Simulation summary

rubidium tetrathiophosphate (#62); r2SCAN+rVV10 shifted to the HSE06 gap; refractive index at long wavelengths 1.92; electronic permittivity 3.68; refractive index at 589 nm 1.97; birefringence at long wavelengths 0.008; birefringence at 589 nm 0.010; Abbe number 24
ordered Mg0.5Zn0.5Te (#115), Te-on-Zn antisite defect (TeZn); r2SCAN+rVV10 with HSE06 band edges (remark: further charges may be stable); unpaired electrons (charge +2) 0.00; unpaired electrons (charge +1) 1; unpaired electrons (charge 0) 0.00; unpaired electrons (charge -2) 0.00
PbTe2 (#140), +6.75% [110]/[001] shear strain; SevenNet-0 (machine-learned potential) (remark: without LO-TO splitting); top optical phonon 170 cm⁻¹
Th2CoNi (#11); r2SCAN; plasma frequency 4.75 eV; rms Fermi velocity 5.44 ×10⁵ m/s; resistivity times mean free path 12.4 ×10⁻¹⁶ Ω m²; lowest plasma frequency 3.86 eV; highest plasma frequency 5.45 eV; resistivity times mean free path along best axis 9.47 ×10⁻¹⁶ Ω m²
K2Zr(IO3)6 (#148); r2SCAN; vibrational free energy (50 K) 61 meV/atom; vibrational free energy (100 K) 58 meV/atom; vibrational free energy (200 K) 44 meV/atom; vibrational free energy (298 K) 22 meV/atom; vibrational free energy (600 K) -82 meV/atom; vibrational free energy (1000 K) -275 meV/atom
GdI (#166), 155Gd Mössbauer resonance; r2SCAN+rVV10; isomer shift against a source in SmPd3 (Gd) 0.41 mm/s; quadrupole coupling (Gd) -2.38 mm/s; field gradient Vzz (Gd) -5.40 ×10²¹ V/m²; field gradient's asymmetry (Gd) 0.00
Pt2VGe (#51); r2SCAN; energy of formation -0.51 eV per atom
LaNiPdGe2 (#119); r2SCAN; states at the Fermi level 0.63 per eV per atom